DFT results

Q: What does rVV10 give for an isolated sheet of TaHf2S5Te (Cm, #8) (1 layer)?
A: The density of states within about 0.2 eV of the Fermi level is 0.379 states/eV per atom.

Q: What does r2SCAN+rVV10 give for Y3BiTe2 (Immm)?
A: The states at the Fermi level is 0.47 per eV per atom.

Q: What does HSE06 with spin–orbit coupling give for conduction electrons in ZnBaTe2O7 (Ama2, #40)?
A: The Seebeck coefficient at 300 K (doping 1e+18 per cm³) is -599 μV/K, the Seebeck coefficient at 300 K (doping 1e+19 per cm³) is -400 μV/K, the Seebeck coefficient at 300 K (doping 1e+20 per cm³) is -204 μV/K and the Seebeck coefficient at 300 K (doping 1e+21 per cm³) is -34 μV/K.

Q: What does DFT-r2SCAN give for intermetallic MoFeNi2 (I4/mmm, #139)?
A: The resistivity times mean free path along worst axis is 11.7 ×10⁻¹⁶ Ω m² and the spin polarisation of current is -33 %.

Task: estimate the DFT-r2SCAN result for MnSiON (Pca21, #29).
Answer: resistivity times mean free path along worst axis 648 ×10⁻¹⁶ Ω m²

Task: estimate the DD-RSH-CAM result for the H(i) defect in CaTa2O21P6 (C2/m, #12) (remark: further charges may be stable).
Answer: transition level above valence band (+1/0) 5.76 eV, transition level below conduction band (+1/0) 1.66 eV, transition level above valence band (0/-1) 7.21 eV and transition level below conduction band (0/-1) 0.22 eV

Task: estimate the r2SCAN+rVV10 result for Sr2ZnS3 (Pnma).
Answer: theoretical band gap 2.72 eV

Q: What does HISS give for intermetallic ScAgGa (P-6m2, #187) (-0.75% uniaxial strain along [1-100]) (remark: without LO-TO splitting)?
A: The highest zone-center phonon is 221 cm-1.

Q: What does DFT-r2SCAN give for intermetallic CaPd2Cu3 (P6/mmm, #191)?
A: The formation energy is -0.35 eV/atom.

Q: What does DFT-r2SCAN give for a (10-10)-oriented surface of Na3As (sodium arsenide) (P63/mmc, #194) (outermost layer half a plane of Na, subsurface Na2As)?
A: The tensile surface stress averaged over directions is 0.6 N/m.

Task: estimate the r2SCAN+rVV10 result for CeTl2Se2Cl2 (I4/mmm, #139).
Answer: field gradient Vzz (Tl) -2.59 ×10²¹ V/m², field gradient's asymmetry (Tl) 0.00, field gradient Vzz (Se) 6.51 ×10²¹ V/m², field gradient's asymmetry (Se) 0.44, field gradient Vzz (Cl) 3.67 ×10²¹ V/m² and field gradient's asymmetry (Cl) 0.00

Q: What does r2SCAN+rVV10 give for a-Ga0.14Ge0.11S0.75 (remark: a learned potential made the glass; this method failed its lab check; its conductivities tend to be low)?
A: The Allen-Feldman thermal conductivity at 300 K is 0.191 W/(m K) and the thermal diffusivity at 300 K is 0.136 mm²/s.

Q: What does DFT-r2SCAN give for La7Pt5In6Ge3 (P-6)?
A: The plasma frequency is 1.55 eV, the rms Fermi velocity is 2.16 ×10⁵ m/s, the resistivity times mean free path is 48.8 ×10⁻¹⁶ Ω m², the lowest plasma frequency is 0.84 eV, the highest plasma frequency is 2.40 eV and the resistivity times mean free path along best axis is 21.0 ×10⁻¹⁶ Ω m².

Task: estimate the r2SCAN with spin–orbit coupling result for hole-type charge carriers in Ba2LuBiO6 (barium lutetium bismuth oxide) (R-3, #148).
Answer: Seebeck coefficient at 300 K (doping 1e+18 per cm³) 737 μV/K, Seebeck coefficient at 300 K (doping 1e+19 per cm³) 539 μV/K, Seebeck coefficient at 300 K (doping 1e+20 per cm³) 344 μV/K and Seebeck coefficient at 300 K (doping 1e+21 per cm³) 162 μV/K

Q: What does r2SCAN+rVV10 give for a-In0.19Si0.17Se0.64 (remark: a learned potential made the glass)?
A: The mean Born charge (In) is 2.79 e, the mean Born charge (Se) is -1.46 e and the mean Born charge (Si) is 2.39 e.

Task: estimate the DFT-r2SCAN result for Ca2LaAu (Pnma).
Answer: net spin moment (with spin-orbit coupling) 0.20 μB per formula unit